Calculated properties

## zinc-blende InP (F-43m), Be on In's site next to Sn on In's site
HSE results
remark: shallow levels aren't counted
only stable charge state: 0 e